Calculated properties

SrCl2·6H2O in P321
functional: r2SCAN+rVV10 and r2SCAN
main Raman peak position: 3577 1/cm
percentage of the total Raman spectral area in the strongest line: 37
Raman scattering efficiency S of the strongest mode: 120 ×10⁻⁹ per cm per sr
total Raman scattering efficiency: 320 ×10⁻⁹ per cm per sr
mean optical dielectric constant: 2.37

Lu2O3 in R-3c
functional: r2SCAN
main Raman peak position: 508 1/cm
percentage of the total Raman spectral area in the strongest line: 34
Raman scattering efficiency S of the strongest mode: 68 ×10⁻⁹ per cm per sr
total Raman scattering efficiency: 200 ×10⁻⁹ per cm per sr
mean optical dielectric constant: 3.98
experiment: Lu2O3 (Ia-3): electronic permittivity 4

Ba2Cu3VS6 in C2/c
functional: r2SCAN
main Raman peak position: 405 1/cm
percentage of the total Raman spectral area in the strongest line: 39
Raman scattering efficiency S of the strongest mode: 17000 ×10⁻⁹ per cm per sr
total Raman scattering efficiency: 43000 ×10⁻⁹ per cm per sr
mean optical dielectric constant: 7.98

SrZn2F6 in P-31m
functional: r2SCAN
main Raman peak position: 450 1/cm
percentage of the total Raman spectral area in the strongest line: 45
Raman scattering efficiency S of the strongest mode: 10 ×10⁻⁹ per cm per sr
total Raman scattering efficiency: 23 ×10⁻⁹ per cm per sr
mean optical dielectric constant: 2.18

K3VO(CO3)(O2)2 in Cm
functional: r2SCAN
main Raman peak position: 497 1/cm
percentage of the total Raman spectral area in the strongest line: 15
Raman scattering efficiency S of the strongest mode: 50 ×10⁻⁹ per cm per sr
total Raman scattering efficiency: 350 ×10⁻⁹ per cm per sr
mean optical dielectric constant: 2.55

ZnGa2Te3S in P1
functional: r2SCAN+rVV10 and r2SCAN
main Raman peak position: 106 1/cm
percentage of the total Raman spectral area in the strongest line: 40
Raman scattering efficiency S of the strongest mode: 7200 ×10⁻⁹ per cm per sr
total Raman scattering efficiency: 18000 ×10⁻⁹ per cm per sr
mean optical dielectric constant: 8.31

DyNiSb in F-43m
functional: r2SCAN
main Raman peak position: 174 1/cm
percentage of the total Raman spectral area in the strongest line: 73
Raman scattering efficiency S of the strongest mode: 8200 ×10⁻⁹ per cm per sr
total Raman scattering efficiency: 11000 ×10⁻⁹ per cm per sr
mean optical dielectric constant: 16.80

Nd2AlO3N in I4mm
functional: r2SCAN
main Raman peak position: 251 1/cm
percentage of the total Raman spectral area in the strongest line: 25
Raman scattering efficiency S of the strongest mode: 160 ×10⁻⁹ per cm per sr
total Raman scattering efficiency: 660 ×10⁻⁹ per cm per sr
mean optical dielectric constant: 5.43

Mo3Se2S4 in P-6m2
functional: r2SCAN+rVV10 and r2SCAN
main Raman peak position: 377 1/cm
percentage of the total Raman spectral area in the strongest line: 39
Raman scattering efficiency S of the strongest mode: 1800 ×10⁻⁹ per cm per sr
total Raman scattering efficiency: 4600 ×10⁻⁹ per cm per sr
mean optical dielectric constant: 11.64

β-HfMo2O8
functional: r2SCAN
main Raman peak position: 1002 1/cm
percentage of the total Raman spectral area in the strongest line: 21
Raman scattering efficiency S of the strongest mode: 450 ×10⁻⁹ per cm per sr
total Raman scattering efficiency: 2200 ×10⁻⁹ per cm per sr
mean optical dielectric constant: 4.47

C4H4Li2O6 in Cc
functional: r2SCAN+rVV10 and r2SCAN
main Raman peak position: 3016 1/cm
percentage of the total Raman spectral area in the strongest line: 14
Raman scattering efficiency S of the strongest mode: 43 ×10⁻⁹ per cm per sr
total Raman scattering efficiency: 310 ×10⁻⁹ per cm per sr
mean optical dielectric constant: 2.43

NASICON-type SrZr4(PO4)6
functional: r2SCAN
main Raman peak position: 1036 1/cm
percentage of the total Raman spectral area in the strongest line: 12
Raman scattering efficiency S of the strongest mode: 39 ×10⁻⁹ per cm per sr
total Raman scattering efficiency: 340 ×10⁻⁹ per cm per sr
mean optical dielectric constant: 2.87

LuY3O6 in C2
functional: r2SCAN
main Raman peak position: 382 1/cm
percentage of the total Raman spectral area in the strongest line: 23
Raman scattering efficiency S of the strongest mode: 43 ×10⁻⁹ per cm per sr
total Raman scattering efficiency: 190 ×10⁻⁹ per cm per sr
mean optical dielectric constant: 3.78

MgBeSn2As4 in I-4
functional: r2SCAN+rVV10 and r2SCAN
main Raman peak position: 176 1/cm
percentage of the total Raman spectral area in the strongest line: 28
Raman scattering efficiency S of the strongest mode: 13000 ×10⁻⁹ per cm per sr
total Raman scattering efficiency: 45000 ×10⁻⁹ per cm per sr
mean optical dielectric constant: 10.96

GeAsSe in C2/m
functional: r2SCAN+rVV10 and r2SCAN
main Raman peak position: 207 1/cm
percentage of the total Raman spectral area in the strongest line: 38
Raman scattering efficiency S of the strongest mode: 23000 ×10⁻⁹ per cm per sr
total Raman scattering efficiency: 61000 ×10⁻⁹ per cm per sr
mean optical dielectric constant: 10.56